C11H6Li2N6O (space group No. 46); r2SCAN+rVV10; electron effective mass 5.50 m0
Ag2PbSiSe2Te2 (space group No. 5); r2SCAN meta-GGA; electron effective mass 0.43 m0
Cs4P2Se6·4H2O (space group No. 58); r2SCAN meta-GGA; electron effective mass 0.67 m0
C12H24Cl4CuN6O8S2 (space group No. 2); r2SCAN+rVV10; electron effective mass 10.00 m0
Cs3CaHg2F9 (space group No. 164); r2SCAN meta-GGA; electron effective mass 0.56 m0
RbNi2Se3 (space group No. 166); r2SCAN meta-GGA; electron effective mass 0.40 m0
ZnFeIrO6 (space group No. 163); r2SCAN+U; electron effective mass 2.80 m0
C4Cl6 (space group No. 12); r2SCAN meta-GGA; electron effective mass 1.75 m0
fcc argon; HSE06+D3; electron effective mass 0.60 m0 [measured: electron mass = 0.45 m_e (solid, from Wannier series of CH3I impurity, impurity exciton spectra)]
Rb2LiAlF6 (space group No. 166); r2SCAN meta-GGA; electron effective mass 0.53 m0
In2Zn2O5 (space group No. 164), constrained to the Sc2Zn2O5 lattice; TASK; electron effective mass 0.27 m0
Li5PaS5 (space group No. 12); r2SCAN meta-GGA; electron effective mass 8.20 m0
NaLiWS4 (space group No. 63); r2SCAN+rVV10; electron effective mass 1.50 m0
CaVO3 (space group No. 2); r2SCAN+U; electron effective mass 0.74 m0
ZrAuIn (space group F-43m); HSE06 with spin-orbit coupling where it matters, over all directions; electron effective mass 0.40 m0
U2Sn2S7 (space group Imm2); r2SCAN meta-GGA; electron effective mass 13.00 m0
Li3MnSbO6 (space group No. 5); r2SCAN+U; electron effective mass 7.20 m0
KCdSbCl6 (space group No. 149); r2SCAN+SOC; electron effective mass 1.39 m0
Zn2Sn2AsP2Sb (space group No. 1); r2SCAN meta-GGA; electron effective mass 0.05 m0
tetragonal silver gallium disulfide; TASK; electron effective mass 0.23 m0
FrVCl3 (space group P63/mmc); r2SCAN+U+rVV10; electron effective mass 5.00 m0
C16H10BrNO4 (space group No. 2); r2SCAN+rVV10; electron effective mass 16.00 m0
Bi5SbS2Te7 (space group No. 8); r2SCAN+D3(BJ); electron effective mass 0.25 m0
C4H4N8O2 (space group No. 14); r2SCAN+rVV10; electron effective mass 6.30 m0